When MgGa2Se4 [I-4] is calculated with r²SCAN with spin–orbit coupling, the VB spin splitting is 32 meV, the valence-band spin-splitting coefficient α is 0.25 eV Å and the conduction band spin-splitting energy is 0.00 meV.
We ran r²SCAN with spin–orbit coupling on Ca2GaTaO6 [C2/m] and found that its VB spin splitting is 0.00 meV, its valence-band spin-splitting coefficient α is 0.00 eV Å, its conduction band spin-splitting energy is 0.00 meV and its k-linear conduction-band spin-splitting coefficient is 0.00 eV Å.
We ran r²SCAN with spin–orbit coupling on RbKSiTeS2 [C2/m] and found that its VB spin splitting is 0.00 meV, its valence-band spin-splitting coefficient α is 0.00 eV Å, its conduction band spin-splitting energy is 0.00 meV and its k-linear conduction-band spin-splitting coefficient is 0.00 eV Å.
We ran r²SCAN with spin–orbit coupling on BaTiO3 [C2/m] and found that its VB spin splitting is 0.00 meV, its valence-band spin-splitting coefficient α is 0.00 eV Å, its conduction band spin-splitting energy is 0.00 meV and its k-linear conduction-band spin-splitting coefficient is 0.00 eV Å.
When C14H18BrClN2 [P-1] is calculated with r²SCAN with spin–orbit coupling, the VB spin splitting is 0.00 meV, the valence-band spin-splitting coefficient α is 0.00 eV Å, the conduction band spin-splitting energy is 0.00 meV and the k-linear conduction-band spin-splitting coefficient is 0.00 eV Å.
When Na2CaHgSb2 [Pmc21] is calculated with r²SCAN with spin–orbit coupling, the VB spin splitting is 44 meV, the valence-band spin-splitting coefficient α is 1.6 eV Å, the conduction band spin-splitting energy is 20 meV and the k-linear conduction-band spin-splitting coefficient is 0.93 eV Å.